DFT results

With r²SCAN, we obtain for molybdenum monoxide (space group P4$_1$, #76) a magnetic moment of 0.00 μ_B/atom.
With r2SCAN+U, we obtain for NdCuO$_3$ (space group Pnma, #62) (remark: 4f moments left out) a magnetic moment of 0.00 μ_B/atom.
Calculations on a (110)-oriented film of WIr$_3$Co$_2$ (thickness ≈ 8 Å, indices referred to the ordered cell) with PBEsol yield a magnetic moment of 0.48 μ_B/atom.
Calculations on BaLaThCu$_3$Bi$_4$ (space group Cc, #9) with r2SCAN+rVV10 yield a magnetic moment of 0.00 μ_B/atom.
With r²SCAN, we obtain for A15 niobium-germanium a magnetic moment of 0.13 μ_B/atom.
Calculations on NaMnAsO$_4$ (space group Pnma, #62) with r2SCAN+U yield a magnetic moment of 0.00 μ_B/atom.
Calculations on SrYbSi4N7 (space group P6_3mc) with r²SCAN yield a magnetic moment of 0.08 μ_B/atom.
Calculations on Na$_2$Sc$_2$RuO$_6$ (space group C2/m, #12) with r²SCAN yield a magnetic moment of 0.00 μ_B/atom.
Calculations on V$_5$FeRu$_2$ (space group I4/mmm, #139) with r²SCAN yield a magnetic moment of 0.14 μ_B/atom.
With r²SCAN, we obtain for trititanium pentoxide (space group C2/m, #12) a magnetic moment of 0.25 μ_B/atom.
With r2SCAN+SOC, we obtain for TiFe$_2$Cd (space group P4/mmm, #123) (remark: doubtful) a magnetic moment of 0.94 μ_B/atom.
With r²SCAN, we obtain for Tl$_2$MoSe$_4$ (space group Pma2, #28) a magnetic moment of 0.00 μ_B/atom.
Calculations on Zr2TiZnN (space group P4/mmm) with r²SCAN yield a magnetic moment of 0.18 μ_B/atom.
Calculations on Sc$_2$FeVO$_6$ (space group R3, #146) ((0001)-plane biaxial strain: -2.4%) with vdW-DF-C09 yield a magnetic moment of 0.52 μ_B/atom.
With r2SCAN+rVV10, we obtain for C$_{14}$H$_{10}$CuN$_6$O$_4$ (space group Cc, #9) a magnetic moment of 0.03 μ_B/atom.
Calculations on MoCoRu$_2$ (space group P4/mmm, #123) with r²SCAN yield a magnetic moment of 0.00 μ_B/atom.